{"formula": "V4Al", "sg": "Fmmm, no. 69", "xc": "PET-OMat-S (machine-learned potential)", "volume of the unit cell (Z = 4) [Å³]": 276.8}
{"formula": "CuAu2AsSe4", "sg": "I-42m, no. 121", "xc": "PBEsol", "volume of the unit cell [Å³]": 379.0, "number of atoms in the cell": 16}
{"formula": "Ba2LaTaO6", "sg": "C2/m", "xc": "PBE", "volume of the unit cell (Z = 2) [Å³]": 331.1, "volume per atom [Å³]": 16.56}
{"formula": "CoAgCu4", "sg": "R-3m, no. 166", "xc": "MACE-MPA-0 (machine-learned potential)", "remark": "doubtful: it relaxed to a cell whose proportions differ from the given one's by over 8%", "volume of the unit cell (hexagonal axes) [Å³]": 279.9, "number of atoms in the cell": 18}
{"formula": "CsSb2O4(PO4)", "sg": "C2/m, no. 12", "xc": "r2SCAN", "volume of the unit cell (Z = 8) [Å³]": 1561, "volume per atom [Å³]": 16.26}
{"formula": "K2CaCeSe4", "sg": "P2/m, no. 10", "xc": "r2SCAN+rVV10", "volume of the unit cell (8 atoms) [Å³]": 236.7}
{"formula": "In2AlGaNAs3", "sg": "R3m", "xc": "MACE-MPA-0 (machine-learned potential)", "volume of the unit cell (hexagonal axes, 24 atoms) [Å³]": 549.0}
{"formula": "1T-chromium diselenide", "xc": "r2SCAN+rVV10", "volume of the unit cell (3 atoms) [Å³]": 60.72}
{"formula": "Cd4CuGaO6", "sg": "P2/m", "xc": "PBEsol", "volume of the unit cell [Å³]": 145.1, "number of formula units Z": 1}
{"formula": "TiMoCN", "sg": "R3m, no. 160", "xc": "PBEsol", "volume of the unit cell (hexagonal axes, 12 atoms) [Å³]": 117.7, "volume per atom [Å³]": 9.809}
{"formula": "Li2ZnO2", "sg": "P21/c, no. 14", "xc": "r2SCAN", "volume of the unit cell [Å³]": 186.0, "number of atoms in the cell": 20, "volume per atom [Å³]": 9.300}
{"formula": "Cd4Zn2SeSTe4", "sg": "C2, no. 5", "xc": "PET-OMAD-S (machine-learned potential)", "volume of the unit cell [Å³]": 703.9, "number of atoms in the cell": 24, "volume per atom [Å³]": 29.33}
{"formula": "Fe7Co4Ni3", "sg": "P4/mmm, no. 123", "xc": "PBEsol", "volume of the unit cell [Å³]": 154.0, "number of atoms in the cell": 14}
{"formula": "AgAlS2", "sg": "P3m1", "xc": "r2SCANh", "volume of the unit cell (Z = 1) [Å³]": 73.20, "volume per atom [Å³]": 18.30}
{"formula": "Y4SiTe3", "sg": "Cmmm, no. 65", "xc": "r2SCAN", "volume of the unit cell [Å³]": 456.2, "number of atoms in the cell": 16, "volume per atom [Å³]": 28.51}
{"formula": "chalcopyrite AgGaS2", "sg": "I-42d", "xc": "r2SCAN", "volume of the unit cell [Å³]": 343.8, "number of formula units Z": 4}
{"formula": "Cs2CuHgBr5", "sg": "Cmc21, no. 36", "xc": "r2SCAN+rVV10", "volume of the unit cell [Å³]": 1272, "number of formula units Z": 4, "volume per atom [Å³]": 35.34}
{"formula": "NbMnCoAl", "sg": "F-43m, no. 216", "xc": "r2SCAN", "volume of the unit cell (Z = 4) [Å³]": 206.2}
{"formula": "Li2HfTeO6", "sg": "R3, no. 146", "xc": "r2SCAN", "volume of the unit cell (hexagonal axes) [Å³]": 315.3, "number of atoms in the cell": 30}
{"formula": "Ni2RhIr2", "sg": "C2/m, no. 12", "xc": "r2SCAN", "volume of the unit cell [Å³]": 254.6, "number of atoms in the cell": 20}
{"formula": "ReCo3Si4", "sg": "R3, no. 146", "xc": "r2SCAN", "volume of the unit cell (hexagonal axes) [Å³]": 279.8, "number of formula units Z": 3}
{"formula": "Sn2GeSi2CN8", "sg": "Pm, no. 6", "xc": "PET-OMat-S+D3(BJ) (machine-learned potential)", "volume of the unit cell (14 atoms) [Å³]": 165.7}
{"formula": "NbZn", "sg": "P4/mmm, no. 123", "xc": "HSE06", "volume of the unit cell (2 atoms) [Å³]": 31.97}
{"formula": "CuAuAl2S4", "sg": "I-4, no. 82", "xc": "PBEsol", "volume of the unit cell [Å³]": 306.9, "number of atoms in the cell": 16}